DFT results

When Ni3Al (trinickel aluminide) (Fm-3m) is calculated with SevenNet-l3i5 (machine-learned potential), the cell volume is 180.9 Å³, the number of formula units Z is 4 and the volume per atom is 11.31 Å³.
When Au2Cu3 (I4/mmm) is calculated with GGA-PBEsol, the unit-cell volume (Z = 2) is 136.3 Å³.
When Al4GaSb4As (Imm2) is calculated with GGA-PBEsol, the unit cell volume is 554.1 Å³, the number of formula units Z is 2 and the volume per atom is 27.70 Å³.
When RbBe2AlF8 (R-3m) is calculated with r²SCAN, the conventional cell volume (hexagonal axes, 36 atoms) is 512.3 Å³ and the volume per atom is 14.23 Å³.
When GePtO4 (I41md) is calculated with GGA-PBEsol, the cell volume (24 atoms) is 243.5 Å³ and the volume per atom is 10.15 Å³.
When MoCu (Pmma) is calculated with r²SCAN, the volume of the unit cell is 54.43 Å³ and the number of atoms in the cell is 4.
We ran GGA-PBEsol on Pt2PdNiSi4 (Pm) and found that its volume of the conventional unit cell (8 atoms) is 112.4 Å³ and its volume per atom is 14.05 Å³.
When Sc8ON7 (Fm-3m) is calculated with r²SCAN, the unit cell volume (64 atoms) is 722.6 Å³.
We ran r²SCAN on SrCa2WO6 (P21) and found that its cell volume V is 267.2 Å³ and its number of formula units Z is 2.
When ScSi2 (scandium disilicide) (Cmcm) is calculated with OFR2, the volume of the unit cell is 200.1 Å³ and the number of formula units Z is 4.
We ran GGA-PBEsol on AgAsF4 (P4/mmm) and found that its unit cell volume is 77.81 Å³ and its number of formula units Z is 1.
When cubic germanium(II) telluride is calculated with rev-vdW-DF2, the unit cell volume (8 atoms) is 216.1 Å³.
We ran r²SCAN on In3Au2Co2Sb3 (P3m1) and found that its cell volume (Z = 1) is 209.9 Å³.
When BiAsSb2S2Te4 (Cm) is calculated with LDA, the unit cell volume (Z = 2) is 560.3 Å³.
We ran r²SCAN on PdPtBe (P4/mmm) and found that its cell volume V is 150.6 Å³, its number of formula units Z is 4 and its volume per atom is 12.55 Å³.
We ran r²SCAN on perovskite SrIrO3 (Pnma) and found that its unit-cell volume is 246.0 Å³, its number of atoms in the cell is 20 and its volume per atom is 12.30 Å³.